First-principles data

GGA-PBE predicts that ZnMgLa (space group No. 189) has a magnetic moment of 0.00 μB per formula unit.

r²SCAN gives TaAs (space group I41md) a magnetic moment of 0.00 μB per formula unit.

r²SCAN+rVV10 predicts that LuKRb₂Br₆ (space group No. 14) has a net magnetic moment of 0.00 μB/formula unit.

r²SCAN+rVV10 gives CoLa₂C (space group No. 71) a total spin moment of 0.00 μB per formula unit.

r²SCAN+rVV10 gives PbBa₂O₃ (space group No. 71) a net magnetic moment of 0.00 μB per formula unit.

GGA-PBE gives NiSbTe (space group No. 156) a total spin moment of 0.00 μB per formula unit.

GGA-PBE predicts that MgF₂ (space group No. 84) has a total magnetic moment of 0.00 μB/formula unit.

AM05 gives MoCrHf₂N₂ (space group No. 38) (remark: doubtful; another spin order may be lower) a net magnetic moment of 1.70 μB per formula unit.

r²SCAN+rVV10 gives BiInSe3 (space group R3m) a total spin moment per formula unit of 0.00 μB.

r²SCAN gives CuMgLi (space group No. 62) a total magnetic moment per formula unit of 0.00 μB.

r²SCAN+rVV10 predicts that KSbO₃ (space group No. 221) has a magnetic moment per formula unit of 0.00 μB.

BEEF-vdW predicts that Na2NiPbO4 (space group P2/m) (remark: other calculations of this phase find no net moment) has a magnetic moment of 2.0 μB per formula unit.

r²SCAN+rVV10 predicts that ZrBi₂₄Sb₇Se₄₈ (space group No. 1) has a magnetic moment per formula unit of 0.00 μB.

r²SCAN predicts that Al₂Ga₄ZnTi₃ (space group No. 65) has a net magnetic moment per formula unit of 0.00 μB.

r²SCAN+rVV10 predicts that Pt₅Mn (space group No. 65) has a net magnetic moment per formula unit of 5.24 μB.

vdW-DF3-opt2 predicts that SnGeO₂ (space group No. 2) has a magnetic moment per formula unit of 0.00 μB.

r²SCAN gives PtTmAs (space group No. 194) (remark: 4f moments left out) a magnetic moment per formula unit of 0.00 μB.

r²SCAN gives Mo₂ZnO₇ (space group No. 15) a total magnetic moment of 0.00 μB per formula unit.

r²SCAN predicts that Y2Pt2Cu15 (space group C2/m) has a total magnetic moment per formula unit of 0.00 μB.

r²SCAN+rVV10 gives NH₃OF₄ (space group No. 1) a magnetic moment of 0.00 μB per formula unit.

r²SCAN predicts that Mn₂Cu₂NiO₆ (space group No. 146) (remark: another spin order may be lower) has a total magnetic moment per formula unit of 2.00 μB.

r²SCANh gives Nb₈LiO₁₆ (space group No. 2) a total magnetic moment per formula unit of 0.67 μB.

vdW-DF-cx predicts that Ge₆As₂Te₉ (space group No. 160) has a total magnetic moment of 0.00 μB/formula unit.

r²SCAN predicts that FeCo2PdN (space group P4/mmm) has a net moment of 6.64 μB/formula unit.